Formula  Symmetry  Theory  Result
ordered Sn0.4Si0.5Ge0.1  Imm2  SevenNet-l3i5 (machine-learned potential)  unit cell volume (20 atoms) 525.1 Å³; volume per atom 26.25 Å³
CaAuBF10  R-3  r2SCAN+rVV10  unit cell volume (hexagonal axes, 78 atoms) 988.3 Å³; volume per atom 12.67 Å³
RbLaSe2  R-3m  PBE  volume of the unit cell (hexagonal axes) 416.8 Å³; number of formula units Z 3; volume per atom 34.73 Å³
Cd2PbSe2S  Cm  r2SCAN  unit cell volume 368.4 Å³; number of formula units Z 2
LaScCuNi3  P3m1  BEEF-vdW  conventional cell volume 105.8 Å³; number of formula units Z 1
CuZrHf2N  P4/mmm  PBEsol  volume of the conventional unit cell (Z = 1) 81.78 Å³
AlScCu2O4  P-3m1  PBE  unit-cell volume 93.55 Å³; number of atoms in the cell 8
InLaTe2  R-3m  r2SCAN+rVV10  unit-cell volume (hexagonal axes, 12 atoms) 438.0 Å³; volume per atom 36.50 Å³